Computed values

Within DFT-r2SCAN, BaNi3Au2 (P6/mmm) is found to have a mean Bader basin volume (Ba) of 23.1 Å³, a mean Bader basin volume (Ni) of 14.6 Å³ and a mean Bader basin volume (Au) of 20.4 Å³.
Within DFT-r2SCAN, a neutral cadmium vacancy (V(Cd)) in RaCdSbF (P4/nmm, tetragonal) (supercell size: 32 atoms, reference: pure elements) (remark: doubtful) is found to have a defect formation energy of 1.28 eV.
Ca2ZnP2 (Cmc21) was studied in r²SCAN+SOC, where its undoped Seebeck coefficient (a, 600 K) equals -456 μV/K, its undoped Seebeck coefficient (a, 900 K) equals -370 μV/K, its undoped Seebeck coefficient (b, 600 K) equals 270 μV/K, its undoped Seebeck coefficient (b, 900 K) equals 229 μV/K and its undoped Seebeck coefficient (c, 900 K) equals -87 μV/K.
Within r²SCAN+rVV10, single-layer ZrSe₃/As (0001) is found to have a unrelaxed work of separation of 0.290 J/m², a spacing of 3.36 Å, a work function of the contact of 4.49 eV and a change of vacuum level on adding the sheet of 0.470 eV.
Sr₂NH (Fd3̄m, cubic) was studied in DFT-r2SCAN, where its nearest neighbours (Sr–N) equals 2.59 Å and its nearest neighbours (Sr–H) equals 2.82 Å.
Bi₃(Se₂O₅)(SeO₃)₃F (P2₁, monoclinic) was studied in DFT-r2SCAN (remark: signs depend on the cell's orientation), where its piezoelectric strain coefficient (d14) equals -1.1 pC/N, its piezoelectric strain coefficient (d16) equals 3.6 pC/N, its piezoelectric strain coefficient (d21) equals 2.1 pC/N, its piezoelectric strain coefficient (d22) equals 2.1 pC/N, its piezoelectric strain coefficient (d23) equals -4.2 pC/N and its piezoelectric strain coefficient (d25) equals 9.4 pC/N.
Within r²SCAN+U, Sr₄CoRe₂O₁₂ (R3̄m, rhombohedral) (remark: has imaginary modes) is found to have a most imaginary phonon frequency of -106 cm-1 and a highest phonon frequency of 863 cm-1.
Ba2CrH7 (C2/c) was studied in DFT-r2SCAN, where its nearest neighbours (Cr–H) equals 1.72 Å and its nearest neighbours (Ba–H) equals 2.64 Å.